Simulation summary

Mn7Co [R-3m]
functional: AM05
remark: doubtful: it includes the strain energy of another functional's geometry
formation energy: 0.08 eV per atom